Q: What does PET-MAD-S 1.6 (machine-learned potential) give for Al3PAs2 (Imm2, #44)?
A: The unit cell volume (Z = 2) is 265.2 Å³.

Task: estimate the r2SCAN+U result for Ti3Mn5Ca5Sr3O24 (P1, #1).
Answer: conventional cell volume 436.8 Å³ and number of formula units Z 1

Task: estimate the r²SCAN result for CuInZrS3 (P21/m).
Answer: unit cell volume 264.6 Å³ and number of atoms in the cell 12

Q: What does PW91 give for CdSiNSb (P3m1)?
A: The cell volume V is 87.25 Å³ and the number of atoms in the cell is 4.

Task: estimate the r²SCAN result for NaHgF3 (sodium mercury fluoride) (Pnma, #62).
Answer: conventional cell volume 295.4 Å³ and number of atoms in the cell 20

Task: estimate the PET-OMat-S (machine-learned potential) result for Mg2TeSe (Pmc21, #26).
Answer: volume of the conventional unit cell (8 atoms) 244.2 Å³

Task: estimate the r2SCAN+rVV10 result for ZnLi2GeO4 (Pmn21, #31).
Answer: cell volume V (Z = 2) 169.2 Å³

Task: estimate the r²SCAN result for CaNi2O4 (calcium nickel oxide) (Pnma, #62).
Answer: cell volume V 271.6 Å³, number of atoms in the cell 28 and volume per atom 9.700 Å³

Task: estimate the PBE+U result for K2GdCdSb2 (potassium gadolinium cadmium antimonide) (Pmc21, #26).
Answer: cell volume 386.9 Å³, number of formula units Z 2 and volume per atom 32.24 Å³

Task: estimate the GGA-PBEsol result for Fe6AlGe (iron aluminum germanide) (P4/mmm, #123).
Answer: volume of the unit cell (8 atoms) 92.91 Å³ and volume per atom 11.61 Å³

Task: estimate the HSE result for PdNiCuSi (palladium nickel copper silicide) (I-4m2, #119).
Answer: unit-cell volume 96.74 Å³, number of formula units Z 2 and volume per atom 12.09 Å³

Q: What does r²SCAN give for Ge2Se3 (C2/c, #15) (remark: doubtful: it relaxed to a cell whose proportions differ from the given one's by over 8%)?
A: The cell volume (20 atoms) is 522.1 Å³.